DFT results

At the DFT (r2SCAN) level, Al12Ge [R-3, No. 148] shows a unit cell volume (hexagonal axes) of 626.7 Å³ and a number of formula units Z of 3.
According to r2SCAN+rVV10, 2H-vanadium diselenide has a cell volume V (Z = 2) of 123.0 Å³.